First-principles data

Crystal; Symmetry; Functional; Result
rock-salt NaI; -; vdW-DF3-opt2; "volume of the unit cell 263.4 Å³; number of atoms in the cell 8"
ZrPbO3; No. 167; MACE-MPA-0+D3(BJ) (machine-learned potential); "conventional cell volume (hexagonal axes) 431.6 Å³; number of atoms in the cell 30"
ReLiO4; No. 13; DFT-r2SCAN; "cell volume 131.6 Å³; number of atoms in the cell 12"
ScZrSb; No. 129; r2SCAN+D3(BJ)+SOC; "volume of the conventional unit cell (Z = 2) 132.0 Å³; volume per atom 22.00 Å³"
AlRbAsH; No. 186; DFT-PBEsol; "conventional cell volume 183.2 Å³; number of formula units Z 2"
CoFe2Cr; No. 139; MACE-MPA-0 (machine-learned potential); "volume of the conventional unit cell 88.92 Å³; number of formula units Z 2"
PdNiB2; Pmn21; DFT-HSE06; "volume of the unit cell 72.90 Å³; number of formula units Z 2"
Sn2Ga; No. 225; DFT-PBEsol; "volume of the unit cell 313.5 Å³; number of formula units Z 4"